Calculated properties

With r2SCAN+rVV10, we obtain for Na3Ce2TiSe6 in C2/m an energy above hull of 40 meV/atom, a cohesive energy of 4.49 eV/atom and a density of 4.74 g/cm³.
With r2SCAN with HSE06 band edges, we obtain for Ge on the Zn site (Ge_Zn) in kesterite Ag2ZnGeS4 in I-4 (under the most favorable growth conditions for the defect) (remark: further charges may be stable) a formation energy with Fermi level at valence band top (charge +2) of -1.12 eV, a formation energy with Fermi level at valence band top (charge +1) of -0.09 eV and a formation energy with Fermi level at valence band top (charge 0) of 0.93 eV.
Calculations on Mg6ZrO8 in Fm-3m (calculated at 300 K) with r2SCAN yield a median free path (heat carriers) of 51 nm, a median speed (heat carriers) of 5.0 km/s and a median lifetime (heat carriers) of 7.9 ps.
With r2SCAN+rVV10, we obtain for the interface between cobalt aluminide (110) and barium oxide (001) a spacing of 2.61 Å.
With r2SCAN, we obtain for HfFeAl in Amm2 a density of 9.24 g/cm³, an energy above competing phases of 9 meV/atom, a cohesive energy of 5.26 eV/atom and a states at Fermi level of 0.56 per eV per atom.
Calculations on La2Ru2In in Immm with r2SCAN yield an electrons per atom (filled shells, In 5s) of 1.1, a band centre from the Fermi level (filled shells, In 5s) of -5.93 eV, an electrons per atom (filled shells, In 5p) of 2.0 and a band centre from the Fermi level (filled shells, In 5p) of -2.17 eV.
With PBEsol, we obtain for Ru6Al4SiGe in C2/m (uniaxial strain ε = -0.5% along [100]) a volume of 13.0 Å³/atom.
Calculations on Ni2Sn3 in P-3m1 with BLYP (remark: doubtful: it includes the strain energy of another functional's geometry) yield an energy of formation of 0.12 eV/atom.
With r2SCAN with HSE06 band edges, we obtain for a F vacancy (V_F) in BaTaF7 in Pa-3 (24d site (0.1, 0.13, 0.77)) a zero phonon line (hole capture at charge 0) of 6.63 eV, a relaxation energy (hole capture at charge 0) of 1.96 eV, an emission peak if radiative (hole capture at charge 0) of 4.67 eV and an emission width at 300 K (hole capture at charge 0) of 0.83 eV.
Calculations on BaSr10Ca2 in Fmmm with r2SCAN yield a density of 2.41 g/cm³.
With optB88-vdW, we obtain for C5H13Cl3N2Zn in P21 a mean electron mass of 1.11 m_e.
Calculations on Na on the Tm site (Na_Tm) in Na3Tm2InSe6 in C2/m (under the most favorable growth conditions for the defect) with r2SCAN+rVV10 with HSE06 band edges yield a formation energy with Fermi level in mid gap of 0.20 eV.
With r2SCAN, we obtain for BaSrSi4O4N4 in P1 (remark: signs depend on the cell's orientation) a Pockels coefficient (r53) of -0.68 pm/V, a Pockels coefficient (r62) of 0.65 pm/V, a Pockels coefficient (r21) of 0.42 pm/V, a Pockels coefficient (r31) of -0.39 pm/V, a Pockels coefficient (r51) of 0.38 pm/V and a Pockels coefficient (r13) of 0.37 pm/V.
With PET-OMAD-S (machine-learned potential), we obtain for Mo2RuAl in P4mm an energy of formation of -0.13 eV/atom.
Calculations on ScPt2Cu in I4/mmm with r2SCAN+SOC yield a calculated band gap of 0.00 eV.
With HSE06+D3, we obtain for LiCu2SbS4 in I-4 a volume of 19.1 Å³/atom.
With HSE06, we obtain for ErFe2Si2 in I4/mmm a spin polarisation near the Fermi level of 1.80 % and a largest spin moment on one atom of 2.990 μB.
With r2SCAN, we obtain for Ba2FeNi2N2 in Cmce a density of 5.67 g/cm³, an energy above competing phases of 65 meV/atom, a cohesive energy of 4.42 eV/atom and a states at Fermi level of 0.34 per eV per atom.
With r2SCAN, we obtain for CoAu5 in Cmmm (remark: not the ground state) a density of states within about 0.2 eV of the Fermi level of 0.315 states/eV per atom, a spin polarisation near the Fermi level of -16.35 % and a largest spin moment on one atom of 2.056 μB.
With Boltzmann equation in the hybrid HSE06, we obtain for Ti(SeO3)2 in P21/c (temperature: 300, grain: 50) a mean lattice thermal conductivity at 300 K by the Boltzmann equation in HSE06 of 2.64 W/(m K), a lattice thermal conductivity in its worst direction at 300 K by the Boltzmann equation in HSE06 of 2.19 W/(m K), a ratio of the best direction's lattice thermal conductivity to the worst's at 300 K by the Boltzmann equation in HSE06 of 1.49, a mean width of the phonons, as a share of their frequency, at 300 K by the Boltzmann equation in HSE06 of 3.06 %, a share of the lattice thermal conductivity that is tunnelling between modes at 300 K by the Boltzmann equation in HSE06 of 14.80 % and a mean lattice thermal conductivity in HSE06 at 300 K in grains of 50 nm of 2 W/(m K).
With r2SCAN+rVV10, we obtain for C5H16NO5P in P-1 an electrons per atom (filled shells, O 2p) of 5.0, a band centre from the valence band top (filled shells, O 2p) of -2.72 eV, an electrons per atom (filled shells, N 2p) of 2.5 and a band centre from the valence band top (filled shells, N 2p) of -5.71 eV.
Calculations on Y3IrCuNiAl3 in P-6 with AM05 yield a calculated band gap of 0.00 eV.
With HSE06 + spin-orbit coupling, we obtain for γ-MnP4 a undoped conductivity over relaxation time (900 K) of 0.00026 ×10¹⁸ per Ω m s.
Calculations on Y8ZnTe4Se3 in R-3m with r2SCAN+rVV10 yield an absorption of a small sphere in water (400 to 700 nm) of 22 μm²/μm³ and an absorption of a small sphere in water (700 to 1350 nm) of 13 μm²/μm³.
Calculations on ZnWO4 in P2/c with r2SCAN yield a shear modulus of 55 GPa and a Young's modulus of 149 GPa.
Calculations on KLiNd2Mo4O16 in C2/c with r2SCAN yield a mean Bader basin volume (K) of 19.8 Å³, a mean Bader basin volume (Li) of 3.3 Å³, a mean Bader basin volume (Nd) of 15.9 Å³, a mean Bader basin volume (Mo) of 9.8 Å³ and a mean Bader basin volume (O) of 14.8 Å³.
Calculations on RbKIn2PbSn in Imm2 with r2SCAN+rVV10 (remark: doubtful) yield a density of states within about 0.4 eV of the Fermi level of 0.218 states/eV per atom.
With r2SCAN with HSE06 band edges, we obtain for a Pr vacancy (V_Pr) in orthorhombic PrBO3 (under the most favorable growth conditions for the defect) (remark: further charges may be stable) a formation energy with Fermi level in mid gap of 1.38 eV.
Calculations on MgZr6N in P-1 with r2SCAN yield a resistivity times mean free path along worst axis of 36.1 ×10⁻¹⁶ Ω m².
Calculations on Ba3NiNb2O9 in P-3m1 (uniaxial strain ε = -1.5% along [11-20]) with PBEsol+DMFT yield a largest lasting moment of a d shell in the paramagnet of 1.865 μB and a largest instantaneous moment of a d shell of 1.908 μB.
Calculations on Mg substituting for Y (Mg_Y) in LiCaYBr6 in P-31c (under the most favorable growth conditions for the defect) with r2SCAN+rVV10 with HSE06 band edges (remark: further charges may be stable) yield a formation energy with Fermi level at valence band top (charge 0) of 1.52 eV and a formation energy with Fermi level at valence band top (charge -1) of 3.00 eV.
Calculations on KDyO2 in R-3m with r2SCAN yield a nearest neighbours (Dy–O) of 2.30 Å and a nearest neighbours (K–O) of 2.78 Å.